crystal	symmetry	functional	result
tetragonal K$_2$LiGaF$_6$	P4/mmm, #123	r2SCAN	unit cell volume (10 atoms) 127.3 Å³
orthorhombic TiS$_3$ (titanium trisulfide)	Cmcm, #63	r²SCAN+D3(BJ)	unit cell volume 298.9 Å³; number of formula units Z 4; volume per atom 18.68 Å³
tetragonal Pt$_2$PdZn$_4$	I4/mmm, #139	r²SCAN+SOC	unit cell volume (14 atoms) 215.7 Å³
trigonal HfMoTiN$_3$	P3m1, #156	PET-OMat-S (machine-learned potential)	unit cell volume (6 atoms) 63.18 Å³; volume per atom 10.53 Å³
rhombohedral Rb$_4$MgF$_6$	R$\bar{3}$c, #167	r²SCAN+rVV10	unit cell volume (hexagonal axes, Z = 6) 1208 Å³
C40 titanium disilicide	P6$_2$22, #180	r²SCAN+rVV10	unit cell volume 125.5 Å³; number of atoms in the cell 9
orthorhombic AgBiF$_4$	Cmmm, #65	PBEsol	unit cell volume 215.0 Å³; number of atoms in the cell 12
cubic Y$_3$InN	Pm$\bar{3}$m, #221	r2SCAN	unit cell volume (Z = 1) 111.2 Å³
trigonal TaHf$_2$C$_3$	P$\bar{3}$m1, #164	PBE	unit cell volume (Z = 1) 72.61 Å³
Fe2Rh3	I4/mmm	r2SCAN	unit cell volume 136.5 Å³; number of atoms in the cell 10
orthorhombic FeTeSe	Pmn2$_1$, #31	r²SCAN+rVV10	unit cell volume (6 atoms) 111.5 Å³
cubic CoAl$_2$	Fd$\bar{3}$m, #227	r2SCAN	unit cell volume 1252 Å³; number of atoms in the cell 96
alpha-NaFeO2-type potassium bismuth sulfide	-	r²SCAN+rVV10	unit cell volume (hexagonal axes) 321.5 Å³; number of atoms in the cell 12; volume per atom 26.79 Å³
monoclinic ReRuOs	P2$_1$/m, #11	r2SCAN	unit cell volume 168.4 Å³; number of atoms in the cell 12
tetragonal Ti$_3$NbMoGe$_3$	P4mm, #99	PBEsol	unit cell volume 126.9 Å³; number of formula units Z 1; volume per atom 15.87 Å³
monoclinic TaNb$_2$Se$_6$H$_3$	Cm, #8	HSE06+D3(BJ)	unit cell volume (24 atoms) 374.1 Å³; volume per atom 15.59 Å³